Calculated properties

Al1 In1 O1 [#166] | r²SCAN | unit cell volume (hexagonal axes) 297.2 Å³ | number of formula units Z 6